DFT results

r2SCAN+rVV10 run on CsHg₂ScCl₆ (#119) finished: energy of formation = -1.60 eV/atom